Computed values

At the r²SCAN level, orthorhombic Eu2SiO4 shows an average Bader volume per Eu atom of 17.8 Å³, an average Bader volume per Si atom of 2.7 Å³ and an average Bader volume per O atom of 14.4 Å³. According to r²SCAN, NaNbS2 [P63/mmc, #194] has an average Bader volume per Na atom of 8.7 Å³, an average Bader volume per Nb atom of 13.8 Å³ and an average Bader volume per S atom of 24.5 Å³. According to r²SCAN, Mn6FeCo [P4/mmm, #123] has an average Bader volume per Mn atom of 12.4 Å³, an average Bader volume per Fe atom of 13.4 Å³ and an average Bader volume per Co atom of 13.8 Å³. According to r²SCAN, HfTiZn3 [Cmcm, #63] has an average Bader volume per Hf atom of 15.4 Å³, an average Bader volume per Ti atom of 13.3 Å³ and an average Bader volume per Zn atom of 17.5 Å³. At the r²SCAN level, Sr5Cr2N7 [P-1] shows an average Bader volume per Sr atom of 17.7 Å³, an average Bader volume per Cr atom of 8.0 Å³ and an average Bader volume per N atom of 17.5 Å³. According to r²SCAN, Sc2ZrAl6 [P6/mmm, #191] has an average Bader volume per Sc atom of 12.1 Å³, an average Bader volume per Zr atom of 16.6 Å³ and an average Bader volume per Al atom of 20.3 Å³. According to r²SCAN, MgCoNi14 [Amm2, #38] has an average Bader volume per Mg atom of 4.5 Å³, an average Bader volume per Co atom of 11.7 Å³ and an average Bader volume per Ni atom of 11.2 Å³. According to r²SCAN, BaGeTeO6 [P-6c2] has an average Bader volume per Ba atom of 25.9 Å³, an average Bader volume per Ge atom of 6.2 Å³, an average Bader volume per Te atom of 8.7 Å³ and an average Bader volume per O atom of 15.1 Å³. According to r²SCAN, La4YMg3 [P4/mmm, #123] has an average Bader volume per La atom of 34.0 Å³, an average Bader volume per Y atom of 37.2 Å³ and an average Bader volume per Mg atom of 29.7 Å³. According to r2SCAN+rVV10, C10H14Cd2Cl4CuN4O8 [P-1, #2] has an average Bader volume per Cu atom of 9.5 Å³, an average Bader volume per Cd atom of 15.6 Å³, an average Bader volume per C atom of 8.4 Å³, an average Bader volume per O atom of 17.3 Å³, an average Bader volume per N atom of 13.3 Å³ and an average Bader volume per H atom of 3.5 Å³. At the r²SCAN level, BaCu8Zn4 [I4/mmm, #139] shows an average Bader volume per Ba atom of 23.8 Å³, an average Bader volume per Cu atom of 14.4 Å³ and an average Bader volume per Zn atom of 13.9 Å³. According to r2SCAN+rVV10, Na2AgICl6 [P1] has an average Bader volume per Na atom of 9.8 Å³, an average Bader volume per Ag atom of 19.4 Å³, an average Bader volume per I atom of 28.3 Å³ and an average Bader volume per Cl atom of 33.0 Å³. According to r2SCAN+U, Ag3CoF6 [P21/c, #14] has an average Bader volume per Ag atom of 18.0 Å³, an average Bader volume per Co atom of 7.2 Å³ and an average Bader volume per F atom of 12.6 Å³. At the r²SCAN level, BaZn2Ga2 [P4/nmm, #129] shows an average Bader volume per Ba atom of 26.1 Å³, an average Bader volume per Zn atom of 19.5 Å³ and an average Bader volume per Ga atom of 22.3 Å³. According to r²SCAN, LaYAl4 [F-43m, #216] has an average Bader volume per La atom of 23.4 Å³, an average Bader volume per Y atom of 17.5 Å³ and an average Bader volume per Al atom of 21.8 Å³. At the r²SCAN level, BaCu5Au7 [Imm2] shows an average Bader volume per Ba atom of 21.6 Å³, an average Bader volume per Cu atom of 12.2 Å³ and an average Bader volume per Au atom of 19.8 Å³. According to r²SCAN, CuNiPdSe4 [Imma] has an average Bader volume per Cu atom of 15.3 Å³, an average Bader volume per Ni atom of 10.7 Å³, an average Bader volume per Pd atom of 15.5 Å³ and an average Bader volume per Se atom of 23.6 Å³. According to r²SCAN, Fe6Si [R-3m] has an average Bader volume per Fe atom of 11.2 Å³ and an average Bader volume per Si atom of 13.4 Å³. At the r2SCAN+rVV10 level, Rb2Y2NpS6 [C2/m] shows an average Bader volume per Rb atom of 28.5 Å³, an average Bader volume per Y atom of 14.5 Å³, an average Bader volume per Np atom of 19.1 Å³ and an average Bader volume per S atom of 33.8 Å³. At the r2SCAN+rVV10 level, PbGd2I2 [P-3m1, #164] shows an average Bader volume per Pb atom of 42.8 Å³, an average Bader volume per Gd atom of 19.8 Å³ and an average Bader volume per I atom of 49.2 Å³. At the r²SCAN level, YCuGa2 [Cmcm, #63] shows an average Bader volume per Y atom of 16.2 Å³, an average Bader volume per Cu atom of 17.0 Å³ and an average Bader volume per Ga atom of 19.9 Å³. At the r2SCAN+rVV10 level, C4H4N8 [P21/c, #14] shows an average Bader volume per C atom of 9.9 Å³, an average Bader volume per H atom of 5.5 Å³ and an average Bader volume per N atom of 12.2 Å³. At the r2SCAN+rVV10 level, Ba8Sb5Br [I-4, #82] shows an average Bader volume per Ba atom of 30.9 Å³, an average Bader volume per Sb atom of 55.2 Å³ and an average Bader volume per Br atom of 43.2 Å³. According to r²SCAN, Mg3Ag4 [R-3, #148] has an average Bader volume per Mg atom of 6.2 Å³ and an average Bader volume per Ag atom of 26.6 Å³.